InSe3 (space group P1) (at 600 K) was studied in r2SCAN+rVV10, where its κ_lat equals 0.72 W/m·K, its lattice contribution to thermal conductivity in the isotopically pure limit equals 0.73 W/m·K, its polycrystalline lattice thermal conductivity (100 nm grain size) equals 0.62 W/m·K, its lattice thermal diffusivity α_L equals 0.51 mm²/s, its isochoric volumetric heat capacity equals 1.43 MJ/(m³ K) and its heat-capacity-weighted relative anharmonic linewidth (% of phonon frequency) equals 4.6. tetradymite (Bi2Te2S) (at 300 K) was studied in r2SCAN+rVV10, where its κ_lat equals 2.1 W/m·K, its lattice contribution to thermal conductivity in the isotopically pure limit equals 2.1 W/m·K, its polycrystalline lattice thermal conductivity (100 nm grain size) equals 1.4 W/m·K, its lattice thermal diffusivity α_L equals 1.6 mm²/s, its isochoric volumetric heat capacity equals 1.27 MJ/(m³ K) and its heat-capacity-weighted relative anharmonic linewidth (% of phonon frequency) equals 2.8. Ca2PtAg (space group Fm-3m) was studied in DFT (r2SCAN), where its nearest-neighbour bond length d(Ca–Ag) equals 3.08 angstrom and its nearest-neighbour bond length d(Ca–Pt) equals 3.08 angstrom. wurtzite-derived Mg2SbN3 (space group Cmc2_1) was studied in the RPA on formation and cohesion (on r2SCAN's orbitals), where its compound formation energy from RPA total energies equals -0.50 eV/atom and its RPA cohesive energy equals 3.79 eV/atom. MgTiNi2 (space group P4/mmm) was studied in DFT (r2SCAN), where its R(450 nm) equals 47 %, its R(550 nm) equals 45 %, its R(633 nm) equals 42 % and its R(650 nm) equals 42 %. Y3AuO (space group Cmcm) was studied in DFT (r2SCAN), where its average volume per atom equals 21 Å3/atom. Within DFT (r2SCAN), BaFeNiAs2 (space group I-4m2) is found to have an electron occupation of the 5p subshell per barium atom of 6.0, an occupied Ba 5p band center relative to the Fermi level of -13.93 eV, an electron occupation of the 3d subshell per iron atom of 6.7, an occupied Fe 3d band center relative to the Fermi level of -2.87 eV, an electron occupation of the 3d subshell per nickel atom of 8.9 and an occupied Ni 3d band center relative to the Fermi level of -1.86 eV. RaPd(IO3)4 (space group P1) was studied in DFT (r2SCAN), where its distance to the convex hull equals 0.0 meV per atom, its cohesive energy per atom equals 3.20 eV/atom, its ρ equals 5.49 g/cm3 and its formation energy with SOC equals -0.699 eV/atom. C3H10N9NaO5 (space group Pc) was studied in r2SCAN+rVV10 shifted to the HSE06 gap, where its direct optical absorption onset E_onset at 1 μm⁻¹ equals 4.18 eV, its calculated optical absorption onset relative to E_g equals 0.11 eV, its direct optical absorption onset E_onset at 10 μm⁻¹ equals 4.18 eV, its α_direct at λ = 589 nm equals 0.00 per μm and its photovoltaic efficiency limit of a 0.5 μm film from direct optical transitions equals 0.0 %. Within DFT (r2SCAN), FeNiAu2 (space group P4mm) is found to have an imaginary part of the interband dielectric function at 3 eV of 9.8 and an imaginary part of the interband dielectric function at 5 eV of 6.2. Ni5Si (space group Cmmm) (no spin) was studied in PBEsol+SOC (remark: doubtful: it includes the strain energy of another functional's geometry), where its ΔE relative to the ferromagnetic (FM) start equals -0.41 meV per Ni atom. Within DFT (r2SCAN), VMnB4 (space group P6/mmm) is found to have a R(450 nm) of 51 %, a R(550 nm) of 50 %, a R(633 nm) of 53 % and a R(650 nm) of 54 %. Mn3Rh4Ga (space group I4/mmm) was studied in DFT (r2SCAN), where its electric field gradient V_zz at Rh equals -1.29 ×10²¹ V/m², its Rh quadrupolar asymmetry parameter η_Q equals 0.79, its electric field gradient V_zz at Ga equals 0.38 ×10²¹ V/m², its Ga quadrupolar asymmetry parameter η_Q equals 0.29, its Ga NQCC (absolute value) equals 1.56 MHz and its highest ν_NQR(Ga) equals 0.789 MHz. Sr2TaVO6 (space group I4/m) was studied in r2SCAN with spin–orbit coupling, where its V orbital moment for magnetization along the c axis equals 0.000 μ_B. Within DFT (r2SCAN), Ta2ZnAl3 (space group P6_3/mmc) is found to have a colour parameter L* of 77, a CIE 1976 a* coordinate of 3, a CIE 1976 b* coordinate of 0.00 and a C* value in CIELAB color space of 3. K3InPa2Te6 (space group C2/m) was studied in r2SCAN+rVV10, where its distance to the convex hull equals 42 meV per atom, its cohesive energy per atom equals 3.93 eV/atom, its ρ equals 5.43 g/cm3 and its formation energy with SOC equals -1.075 eV/atom. Within DFT (r2SCAN), Na4AgPd3O8 (space group C2/m) is found to have a distance to the convex hull of 39 meV per atom, a cohesive energy per atom of 3.65 eV/atom and a ρ of 5.63 g/cm3. ordered In0.875Al0.125P (space group F-43m) was studied in r2SCAN+rVV10 and r2SCAN (remark: signs depend on the cell's orientation), where its piezoelectric polarisation per unit strain, e14 equals -0.04 C/m2. Within DFT (r2SCAN), Mn4Be (space group Pm-3m) is found to have a calculated band gap E_g of 0.0 eV. LiFeSe4O10 (space group Pnc2) was studied in r2SCAN+U, where its formation enthalpy equals -1.2 eV/atom. Bi2In2Se5 (space group P-3m1) was studied in r2SCAN+rVV10, where its unscreened Drude plasma energy equals 1.52 eV, its smallest principal value of unscreened ħω_p equals 0.99 eV, its lowest-energy plasmon equals 15.47 eV, its solar absorptance of an opaque sample equals 53 %, its light transmittance τ_v of a 10 nm layer equals 21 % and its spectral extent of optical hyperbolicity equals 0.00 eV. sodium thiocyanate (space group Pnma) was studied in DFT (r2SCAN), where its distance to the convex hull equals 60 meV per atom, its cohesive energy per atom equals 4.56 eV/atom and its ρ equals 1.79 g/cm3. Experimentally, it has a density of 1.73 g/cm³ (rhombic, 293 K). K_Ba in BaSb2B2O7 (space group R32) was studied in DD-RSH-CAM (remark: further charges may be stable), where its E(0/1-) - E_VBM equals 0.61 eV and its E_CBM - E(0/1-) equals 3.92 eV. a bilayer with SnS on top of ZrSeS was studied in r2SCAN+rVV10, where its interfacial binding energy (E_b) equals 17.23 meV/Å², its van der Waals gap equals 3.231 angstrom and its interfacial dipole equals -0.365 eV.